Calculated properties

Q: What does DFT-r2SCAN give for orthorhombic LaMg2MnN4 (lanthanum magnesium manganese nitride) in Pmn21?
A: The isochoric specific heat at 298 K is 0.500 J/(g K).